First-principles data

Within r²SCAN, the strontium iron iridium phosphide SrFeIrP2 (I-4m2) is found to have a states at the Fermi level of 0.75 per eV per atom.

the vanadium germanide V5Ge (Cmmm) was studied in r²SCAN, where its states at the Fermi level equals 0.87 per eV per atom.

Within r²SCAN, PdGe12Si16P3 (P1) is found to have a states at the Fermi level of 0.12 per eV per atom.

Within r²SCAN, Be (Im-3m) is found to have a states at the Fermi level of 0.11 per eV per atom.

the scandium niobium gallium nitride Sc4Nb2Ga3N3 (C2/c) was studied in r²SCAN, where its states at the Fermi level equals 0.23 per eV per atom.

Within r²SCAN, MgIrO4 (P21/c) is found to have a states at the Fermi level of 0.10 per eV per atom.

intermetallic Ti2Pt9Ga (P4/mmm) was studied in r²SCAN, where its states at the Fermi level equals 0.36 per eV per atom.

Within r²SCAN, the thorium plutonium phosphide Th2PuP3 (Immm) is found to have a states at the Fermi level of 0.50 per eV per atom.

Within r²SCAN, murchisite (Cr5S6) (P-31c) is found to have a states at the Fermi level of 0.49 per eV per atom.

intermetallic Zr3Au2Al (P4/mmm) was studied in r²SCAN, where its states at the Fermi level equals 0.76 per eV per atom.

C15 ZrCo2 (Fd-3m) was studied in r²SCAN, where its states at the Fermi level equals 0.63 per eV per atom.

Within r²SCAN, the tantalum ruthenium boride TaRuB (Pbam) is found to have a states at the Fermi level of 0.51 per eV per atom.